Compound; Space group; Case; Functional; Remark; Result
ferroelectric orthorhombic zirconia; -; copper atom occupying a zirconium lattice site (CuZr); r2SCAN with HSE06 band edges; further charges may be stable; "(3+/+) defect level above the top of the valence band 0.84 eV; (3+/+) defect level below the bottom of the conduction band 4.65 eV; (+/−) defect level above the top of the valence band 1.15 eV; (+/−) defect level below the bottom of the conduction band 4.35 eV; (−/2−) defect level above the top of the valence band 1.91 eV; (−/2−) defect level below the bottom of the conduction band 3.58 eV"
zinc-blende SiGe; -; vacancy on the germanium sublattice neighboring an antimony atom occupying a silicon lattice site (VGe–SbSi), an ordered alloy; hybrid DFT (HSE06); "Sb_Si–v_Ge(+1) can rearrange into a lower defect; Sb_Si–v_Ge(0) can rearrange into a lower defect; Sb_Si–v_Ge can rearrange into a lower defect; at or just beyond a band edge in HSE06"; "(+/0) defect level above the top of the valence band 0.00 eV; (+/0) defect level below the bottom of the conduction band 1.09 eV"
hafnium pyrovanadate (HfV2O7); Pa-3; hydrogen interstitial defect (H(i)); hybrid DFT (HSE06); -; "(+/0) defect level above the top of the valence band 3.03 eV; (+/0) defect level below the bottom of the conduction band 1.12 eV"
RbOH·H2O; Cmc21; hydrogen interstitial (H(i)); r2SCAN with HSE06 band edges; -; "(+/−) defect level above the top of the valence band 4.09 eV; (+/−) defect level below the bottom of the conduction band 2.05 eV"
WMoO6; Amm2; F on O's site, site 4d at 0 0.25 0.8; r2SCAN with HSE06 band edges; further charges may be stable; "(+/0) defect level above the top of the valence band 2.72 eV; (+/0) defect level below the bottom of the conduction band 0.01 eV"
trigonal potassium hexafluorogermanate; -; sulfur atom occupying a fluorine lattice site (SF); hybrid DFT (HSE06); further charges may be stable; "(3+/+) defect level above the top of the valence band 2.44 eV; (3+/+) defect level below the bottom of the conduction band 6.30 eV; (+/0) defect level above the top of the valence band 3.77 eV; (+/0) defect level below the bottom of the conduction band 4.97 eV; (0/−) defect level above the top of the valence band 5.44 eV; (0/−) defect level below the bottom of the conduction band 3.30 eV"
Zn4Se3S; P-43m; vacancy on the selenium sublattice (VSe); DD-RSH-CAM; -; "(2+/0) defect level above the top of the valence band 1.73 eV; (2+/0) defect level below the bottom of the conduction band 1.48 eV; (0/−) defect level above the top of the valence band 2.80 eV; (0/−) defect level below the bottom of the conduction band 0.42 eV; (−/2−) defect level above the top of the valence band 2.95 eV; (−/2−) defect level below the bottom of the conduction band 0.27 eV"
NbLi4KO5; P-1; barium atom occupying a potassium lattice site (BaK); r2SCAN with HSE06 band edges; -; "(+/0) defect level above the top of the valence band 4.70 eV; (+/0) defect level below the bottom of the conduction band 0.89 eV"
ε-molybdenum trioxide; -; nickel atom occupying a molybdenum lattice site (NiMo); r2SCAN+rVV10 with HSE06 band edges; -; "(2−/3−) defect level above the top of the valence band 3.12 eV; (2−/3−) defect level below the bottom of the conduction band 0.17 eV"
Zn5SeS4; I-4m2; praseodymium atom occupying a zinc lattice site (PrZn), site 4e at 0 0 0.4; hybrid DFT (HSE06); 4f levels left out; "(+/0) defect level above the top of the valence band 3.01 eV; (+/0) defect level below the bottom of the conduction band 0.03 eV"
AuAg3SeS; I213; strontium atom occupying a silver lattice site (SrAg), site 12b at 0.86 0 0.25; r2SCAN with HSE06 band edges; -; "(+/0) defect level above the top of the valence band 1.00 eV; (+/0) defect level below the bottom of the conduction band 0.01 eV"
SnCa6O8; Fm-3m; nitrogen atom occupying an oxygen lattice site (NO), site 24e at 0.22 0 0; r2SCAN with HSE06 band edges; -; "(+/0) defect level above the top of the valence band 1.31 eV; (+/0) defect level below the bottom of the conduction band 3.59 eV"
alpha-Ga4GeO8; C2/m; magnesium atom occupying a gallium lattice site (MgGa), site 4i at 0.24 0 0.64; hybrid DFT (HSE06); further charges may be stable; "(+/0) defect level above the top of the valence band 0.36 eV; (+/0) defect level below the bottom of the conduction band 3.92 eV; (0/−) defect level above the top of the valence band 0.93 eV; (0/−) defect level below the bottom of the conduction band 3.35 eV"
SrWON2; P1; O vacancy, site 1a at 0.49 0.0 0.04; hybrid DFT (HSE06); further charges may be stable; "(2+/0) defect level above the top of the valence band 1.21 eV; (2+/0) defect level below the bottom of the conduction band 0.20 eV"
IGZO (InGaZnO4); P2/m; vacancy on the gallium sublattice neighboring a tin atom occupying an indium lattice site (VGa–SnIn), an ordered alloy; DFT (r2SCAN); "Sn_In–v_Ga(+3) can rearrange into a lower defect; the host may rearrange around Sn_In–v_Ga(+3); Sn_In–v_Ga(+2) can rearrange into a lower defect; the host may rearrange around Sn_In–v_Ga(+2)"; (3+/2+) defect level above the top of the valence band -0.32 eV
BaY2Te4; Pnma; Mg on Y's site, site 4c at 0.06 0.25 0.39; hybrid DFT (HSE06); -; "(0/−) defect level above the top of the valence band 0.03 eV; (0/−) defect level below the bottom of the conduction band 1.38 eV"
CaBa3Si2; Ibam; boron atom occupying a silicon lattice site (BSi); r2SCAN with HSE06 band edges; further charges may be stable; "(2+/0) defect level above the top of the valence band 0.01 eV; (2+/0) defect level below the bottom of the conduction band 0.34 eV"
ZnCdMg2O4; I-42m; vacancy on the oxygen sublattice (VO); DD-RSH-CAM; further charges may be stable; "(2+/+) defect level above the top of the valence band 2.76 eV; (2+/+) defect level below the bottom of the conduction band 1.80 eV; (+/0) defect level above the top of the valence band 3.04 eV; (+/0) defect level below the bottom of the conduction band 1.52 eV"
alpha-quartz silica; -; sulfur atom occupying an oxygen lattice site (SO); DFT (r2SCAN); -; (+/0) defect level above the top of the valence band 0.78 eV
Y3LaO6; C2; lanthanum interstitial (La(i)); hybrid DFT (HSE06); -; "(3+/2+) defect level above the top of the valence band 3.78 eV; (3+/2+) defect level below the bottom of the conduction band 1.41 eV; (2+/+) defect level above the top of the valence band 4.32 eV; (2+/+) defect level below the bottom of the conduction band 0.87 eV; (+/0) defect level above the top of the valence band 4.41 eV; (+/0) defect level below the bottom of the conduction band 0.78 eV"
C20H14O2; P-1; vacancy on the oxygen sublattice (VO); DD-RSH-CAM; further charges may be stable; "(+/0) defect level above the top of the valence band 1.83 eV; (+/0) defect level below the bottom of the conduction band 3.12 eV"
Tb3WO9B; P63; vacancy on the tungsten sublattice (VW); DD-RSH-CAM; "further charges may be stable; 4f levels left out"; "(2−/6−) defect level above the top of the valence band 3.99 eV; (2−/6−) defect level below the bottom of the conduction band 2.20 eV"
ZrSr2O4; Pbam; iron atom occupying a zirconium lattice site (FeZr); hybrid DFT (HSE06); further charges may be stable; "(+/0) defect level above the top of the valence band 0.50 eV; (+/0) defect level below the bottom of the conduction band 4.61 eV; (0/−) defect level above the top of the valence band 1.42 eV; (0/−) defect level below the bottom of the conduction band 3.69 eV; (−/2−) defect level above the top of the valence band 3.27 eV; (−/2−) defect level below the bottom of the conduction band 1.84 eV"
barium indium tantalate (Ba2InTaO6); Fm-3m; tantalum antisite on the indium site (TaIn); hybrid DFT (HSE06); -; "(−/2−) defect level above the top of the valence band 5.53 eV; (−/2−) defect level below the bottom of the conduction band 0.35 eV; (2−/3−) defect level above the top of the valence band 5.58 eV; (2−/3−) defect level below the bottom of the conduction band 0.30 eV; (3−/4−) defect level above the top of the valence band 5.65 eV; (3−/4−) defect level below the bottom of the conduction band 0.23 eV"
Cu2CdSnSe2S2; C2; Al on Sn's site; r2SCAN with HSE06 band edges; -; "(0/−) defect level above the top of the valence band 0.04 eV; (0/−) defect level below the bottom of the conduction band 0.81 eV"
AlGa3N4; Pm; nitrogen antisite on the aluminum site (NAl); DD-RSH-CAM; -; "(2+/+) defect level above the top of the valence band 1.10 eV; (2+/+) defect level below the bottom of the conduction band 3.15 eV; (+/0) defect level above the top of the valence band 2.37 eV; (+/0) defect level below the bottom of the conduction band 1.88 eV; (0/−) defect level above the top of the valence band 2.49 eV; (0/−) defect level below the bottom of the conduction band 1.76 eV"
CdZnSe2; Pmn21; Se on Zn's site; DD-RSH-CAM; -; "(2+/+) defect level above the top of the valence band 0.14 eV; (2+/+) defect level below the bottom of the conduction band 2.27 eV; (+/0) defect level above the top of the valence band 0.56 eV; (+/0) defect level below the bottom of the conduction band 1.85 eV; (0/2−) defect level above the top of the valence band 1.95 eV; (0/2−) defect level below the bottom of the conduction band 0.46 eV"
Mg2Zn3SeS4; I-4m2; interstitial H; hybrid DFT (HSE06); -; "(+/−) defect level above the top of the valence band 2.14 eV; (+/−) defect level below the bottom of the conduction band 1.39 eV"
GaCd2AgSe4; I-42m; vacancy on the selenium sublattice (VSe); DD-RSH-CAM; -; "(2+/0) defect level above the top of the valence band 1.16 eV; (2+/0) defect level below the bottom of the conduction band 0.78 eV"
Sr4Se3S; R-3m; nitrogen atom occupying a selenium lattice site (NSe), site 6c at 0 0 0.25; hybrid DFT (HSE06); -; "(+/0) defect level above the top of the valence band 0.67 eV; (+/0) defect level below the bottom of the conduction band 2.43 eV; (0/−) defect level above the top of the valence band 1.48 eV; (0/−) defect level below the bottom of the conduction band 1.61 eV"
Ge2TeSe; Pm; nitrogen atom occupying a selenium lattice site (NSe); r2SCAN+rVV10 with HSE06 band edges; -; "(0/−) defect level above the top of the valence band 0.00 eV; (0/−) defect level below the bottom of the conduction band 0.20 eV"
RuBiSe; P21/c; chlorine atom occupying a selenium lattice site (ClSe); DD-RSH-CAM; further charges may be stable; "(+/0) defect level above the top of the valence band 0.59 eV; (+/0) defect level below the bottom of the conduction band 0.24 eV"